DFT results

Cd5OTe4 (I-4m2) / DFT (r2SCAN) / volume per atom: 30.2 Å3/atom
magnesium cyanamide (R-3m), -0.8% [11-20] uniaxial strain / DFT (r2SCAN) / volume per atom: 10.8 Å3/atom
MgZr2In (Fmmm) / DFT (r2SCAN) / volume per atom: 21.8 Å3/atom
Zn2Cu2LaMg (P-3m1) / DFT (r2SCAN) / volume per atom: 18.7 Å3/atom